{"formula": "rhombohedral GaAl3PAs3", "sg": "R3m", "xc": "PET-MAD-S 1.6 (machine-learned potential)", "volume of the conventional unit cell (hexagonal axes) [Å³]": 534.7, "number of formula units Z": 3}
{"formula": "cubic NbTi2Mo", "sg": "Fm-3m", "xc": "rSCAN", "volume of the conventional unit cell (16 atoms) [Å³]": 262.2}
{"formula": "monoclinic Hf2ZrS6", "sg": "C2/m", "xc": "PBE+D3(BJ)", "volume of the conventional unit cell [Å³]": 389.8, "number of atoms in the cell": 18}
{"formula": "orthorhombic Ba3SrCa2Mg2", "sg": "Immm", "xc": "PET-MAD-S 1.6 (machine-learned potential)", "volume of the conventional unit cell (16 atoms) [Å³]": 748.0, "volume per atom [Å³]": 46.75}
{"formula": "Rb3NbO4", "sg": "Imm2", "xc": "LDA", "volume of the conventional unit cell [Å³]": 335.5, "number of formula units Z": 2}
{"formula": "orthorhombic VNb2C2", "sg": "Immm", "xc": "MACE-MPA-0 (machine-learned potential)", "volume of the conventional unit cell [Å³]": 121.6, "number of formula units Z": 2}
{"formula": "trigonal AgAlSe2", "sg": "P3m1", "xc": "PET-OMAD-S (machine-learned potential)", "volume of the conventional unit cell (Z = 1) [Å³]": 83.60}
{"formula": "HgTe", "sg": "F-43m", "xc": "HISS", "volume of the conventional unit cell (8 atoms) [Å³]": 276.2, "volume per atom [Å³]": 34.53}
{"formula": "monoclinic CsRbTaSbO6", "sg": "C2/m", "xc": "r²SCAN", "volume of the conventional unit cell (40 atoms) [Å³]": 684.8}
{"formula": "monoclinic K3CeP2S8", "sg": "P21/c", "xc": "MACE-MPA-0 (machine-learned potential)", "volume of the conventional unit cell [Å³]": 1543, "number of formula units Z": 4}
{"formula": "tetragonal MgHfSb", "sg": "P4/nmm", "xc": "r²SCAN", "volume of the conventional unit cell (Z = 2) [Å³]": 136.3, "volume per atom [Å³]": 22.72}
{"formula": "rhombohedral Sc2HfC2Bi2", "sg": "R-3m", "xc": "r2SCAN+D4", "volume of the conventional unit cell (hexagonal axes, 21 atoms) [Å³]": 414.3}
{"formula": "orthorhombic TbTi2N", "sg": "Cmmm", "xc": "r²SCAN", "volume of the conventional unit cell [Å³]": 132.7, "number of atoms in the cell": 8}
{"formula": "orthorhombic SnGe3Te4", "sg": "Pmmm", "xc": "r²SCAN", "volume of the conventional unit cell (8 atoms) [Å³]": 224.3}
{"formula": "orthorhombic CdZnHfS4", "sg": "Imma", "xc": "r2SCANh", "volume of the conventional unit cell [Å³]": 598.6, "number of formula units Z": 4, "volume per atom [Å³]": 21.38}
{"formula": "cubic Sr2BeH6", "sg": "Fm-3m", "xc": "r2SCANh", "volume of the conventional unit cell [Å³]": 382.7, "number of atoms in the cell": 36, "volume per atom [Å³]": 10.63}
{"formula": "TaWMoAs3", "sg": "R3", "xc": "GAM", "remark": "doubtful: it relaxed to a cell whose proportions differ from the given one's by over 8%", "volume of the conventional unit cell (hexagonal axes, Z = 3) [Å³]": 285.9, "volume per atom [Å³]": 15.88}
{"formula": "HfNb3C4", "sg": "Pm-3m", "xc": "r²SCAN", "volume of the conventional unit cell [Å³]": 92.16, "number of atoms in the cell": 8}
{"formula": "WNbGe2Si2", "sg": "Cm", "xc": "PBEsol", "volume of the conventional unit cell (Z = 2) [Å³]": 175.8}
{"formula": "cubic SrCu4Bi", "sg": "F-43m", "xc": "r²SCAN", "volume of the conventional unit cell (Z = 4) [Å³]": 425.5}
{"formula": "BiInSn6Te8", "sg": "P42/mmc", "xc": "r²SCAN", "volume of the conventional unit cell [Å³]": 1036, "number of formula units Z": 2, "volume per atom [Å³]": 32.38}
{"formula": "rhombohedral KErTe2", "sg": "R-3m", "xc": "r2SCAN+rVV10", "volume of the conventional unit cell (hexagonal axes, Z = 3) [Å³]": 410.9, "volume per atom [Å³]": 34.24}
{"formula": "AgCd2GaS4", "sg": "Pmn21", "xc": "r2SCAN+rVV10", "volume of the conventional unit cell [Å³]": 370.1, "number of formula units Z": 2}
{"formula": "fcc Ta", "xc": "PBEsol", "volume of the conventional unit cell (4 atoms) [Å³]": 72.95}